crystal  symmetry  case  expt.  method  remark  result
CuFSSr  P4/nmm  N_S, in the growth that favours it most  -  r²SCAN with HSE06 band edges  -  formation energy with Fermi level at valence band top (charge -1) 5.07 eV
MgO₈S₂Sr  R3̄  valence-band holes  -  r²SCAN + spin-orbit coupling  The holes are so heavy that they may hop rather than move in bands, which the calculation assumes  Seebeck coefficient at 300 K (doping 1e+18 per cm³) 802 μV/K; Seebeck coefficient at 300 K (doping 1e+19 per cm³) 604 μV/K; Seebeck coefficient at 300 K (doping 1e+20 per cm³) 407 μV/K; Seebeck coefficient at 300 K (doping 1e+21 per cm³) 221 μV/K
Au₆PdZn  I4/mmm  -  -  r²SCAN  -  quadrupole coupling size (Zn) 0.564 MHz; highest NQR line (Zn) 0.169 MHz
Co₃MnSe₄  P4̄3m  at 600 K  -  r²SCAN  -  cubic forces at classical thermal displacements percent of harmonic 29; four phonon percent of heat carrying phonons scattering 14; tunnelling percent of conductivity 4
AlN  -  Zn_Al-V_Al complex  -  r²SCAN  Zn_Al–v_Al(-4) may not be converged; Zn_Al–v_Al can rearrange into a lower defect  lowest energy found relative to the nearest pair (charge -4, 4.37 Å apart) -0.44 eV
monoclinic ZrO2  P21/c  C on O's site next to Ga on Zr's site  -  HSE  -  metastable transition level above valence band (+4/+3) 1.25 eV; metastable transition level below conduction band (+4/+3) 3.96 eV; metastable transition level above valence band (+1/0) 3.57 eV; metastable transition level below conduction band (+1/0) 1.64 eV; metastable transition level above valence band (0/-1) 3.54 eV; metastable transition level below conduction band (0/-1) 1.66 eV
Br₂CuFeI₂  P1  +2% biaxial strain in the (001) plane  -  GW (G0W0@r²SCAN)  -  calculated band gap 2.0 eV
BaPb3-type Al₃Y  -  -  -  rSCAN  doubtful: it includes the strain energy of another functional's geometry  energy relative to the P63/mmc structure 8.17 meV/atom
ClI₃Pa  C2/m  -  -  r²SCAN+rVV10  -  volume 42 Å³ per atom
B₀.₁₈₃C₀.₈₁₇:H glass (40 at.% H, mass density 1.410 g cm⁻³)  -  -  -  r²SCAN+rVV10  a learned potential made the glass; this method failed its lab check; its conductivities tend to be low  Allen-Feldman thermal conductivity (100 K) 0.286 W/(m K); Allen-Feldman thermal conductivity (150 K) 0.416 W/(m K); Allen-Feldman thermal conductivity (200 K) 0.527 W/(m K); Allen-Feldman thermal conductivity (250 K) 0.619 W/(m K); Allen-Feldman thermal conductivity (400 K) 0.810 W/(m K); Allen-Feldman thermal conductivity (500 K) 0.887 W/(m K)
MgO  -  +2.4% biaxial strain in the (110) plane  unstrained MgO (periclase, Fm-3m): density 3.58 g/cm³ (298 K)  r²SCAN  -  density 3.487 g/cm³; mean distance to the nearest neighbour 2.114 Å; shortest distance from Mg to its first shell of neighbours 2.114 Å; longest distance from Mg to its first shell of neighbours 2.148 Å; strain normal to the (110) plane -0.830 %
Co₃LuP₂  Pmmn  -  -  r²SCAN  -  states at the Fermi level per eV per atom of its element (Lu 5d) 0.47; states at the Fermi level per eV per atom of its element (Lu 4f) 0.005; states at the Fermi level per eV per atom of its element (Co 3d) 0.54; states at the Fermi level per eV per atom of its element (P 3p) 0.17
BaGaGeH  P3m1  at 300 K  -  r²SCAN  -  cubic forces at classical thermal displacements percent of harmonic 21; four phonon percent of heat carrying phonons scattering 7; tunnelling percent of conductivity 1
Ba₃In₃Zn₂  Cmcm  -  -  r²SCAN  -  unscreened plasma energy of free electrons 2.48 eV; least unscreened plasma energy over polarisations 1.91 eV; lowest plasmon 9.44 eV; sunlight absorbed by an opaque piece 48 %; daylight through a 10 nm film 30 %; width of hyperbolic range 0.00 eV
body-centered cubic Nb(110) grown on cubic Sc₂O₃(110)  -  -  -  r²SCAN+rVV10  this method failed a lab check: work of separation  work of separation 1.78 J/m²
Ga₄In₂PSb₅  P3m1  -  -  GGA-PBEsol  -  bulk modulus 51 GPa
CaIn6Ga  P4/mmm  -  -  r²SCAN  -  interband ε2 (3 eV) 6.5; interband ε2 (5 eV) 2.3
YNi2RhGa4  R-3m  -  -  r²SCAN  -  mean Bader charge (Y) 1.67 e; mean Bader charge (Ni) -0.43 e; mean Bader charge (Rh) -0.79 e; mean Bader charge (Ga) 0.00 e
Co2Ga2Sn  P-3m1  -  -  r²SCAN  -  nearest neighbours (Co–Ga) 2.39 Å; nearest neighbours (Co–Sn) 2.52 Å
(100) BaGaLiP₂ surface  C2/m  21.6 Å film  -  HSE  -  calculated band gap 1.2 eV
O₅PdRuY  P2₁/c  -  -  PET-OMat, harmonic, on a structure that the potential relaxed and DFT didn't  -  lowest optical phonon at Γ (negative if imaginary) by a learned potential 72 cm⁻¹; highest phonon at Γ without the LO shift by a learned potential 645 cm⁻¹; lowest phonon among the waves that double the cell (negative if imaginary) by a learned potential 40 cm⁻¹; most imaginary phonon (negative, or 0 if there is none) by a learned potential 0 cm⁻¹; top of the phonon spectrum by a learned potential 648 cm⁻¹; mean phonon frequency by a learned potential 321 cm⁻¹
Fe₄V₃WZr₄  Amm2  -  -  r²SCAN  -  magnetic moment 0.0 μB per atom
B₄Ru₃Sc  Cmcm  -  -  r²SCAN  -  unscreened plasma energy of free electrons 2.29 eV; least unscreened plasma energy over polarisations 1.15 eV; lowest plasmon 23.51 eV; sunlight absorbed by an opaque piece 51 %; daylight through a 10 nm film 19 %; width of hyperbolic range 0.19 eV
Sc5SbP4  Immm  -  -  r²SCAN  -  lowest optical phonon at the zone centre (negative if imaginary) 85.21 cm⁻¹
Sr2GeAs2  P21/c  -  -  r²SCAN+rVV10 shifted to the HSE06 gap  -  refractive index at 589 nm (at 6° from a) 2.93; refractive index at 589 nm (along b) 3.24; refractive index at 589 nm (nearly perpendicular to the ab plane) 4.35
Ba2BiSbO6  C2/m  -  -  GGA-PBEsol  -  energy of mixing from BaBiO3 and BaSbO3 in the C2/m structure -115.5 meV/atom
BaIn₂P₂  P2₁/m  valence-band holes  -  r²SCAN + spin-orbit coupling  The undoped crystal's own electrons and holes change the coefficient by 10 μV/K or more up to 10¹⁹ per cm³ at 900 K, and the second set's often at heavier doping and lower temperature too. Those values hang on the gap, and on giving electrons and holes the same relaxation time. r2SCAN usually makes a gap too narrow. HSE06 gives these bands a gap of 0.96 eV  highest power factor over relaxation time (300 K) 5.1 ×10¹⁰ W/(m K² s); highest power factor over relaxation time (600 K) 14 ×10¹⁰ W/(m K² s); highest power factor over relaxation time (900 K) 22 ×10¹⁰ W/(m K² s)
Sc3Zr5N8  R-3m  -  -  r²SCAN  -  shear modulus 173 GPa; Young's modulus 420 GPa; Poisson ratio 0.21; density 6.19 g/cm³; hydrostatic bulk modulus 244 GPa; universal anisotropy index 0.04
monoclinic Ga₂O₃  -  Al_Ga-Gaᵢ complex  -  PBE0  -  transition level above valence band (+3/+1) 4.02 eV
Au₂O₇Te₂  Pba2  -  -  r²SCAN+rVV10  -  field gradient Vzz (Te) -46.1 ×10²¹ V/m²; field gradient's asymmetry (Te) 0.14
RhTi₄Zn  P4/mmm  -  -  r²SCAN  metallic, and in good metals electrons carry most of the heat  bulk over shear modulus 1.94; longitudinal sound speed 6.18 km/s; transverse sound speed 3.41 km/s; mean sound speed 3.80 km/s; Debye temperature 453 K; minimum lattice thermal conductivity 1.2 W/(m K)
Ag₂F₅In  Cmcm  -  -  r²SCAN  -  density 5.11 g/cm³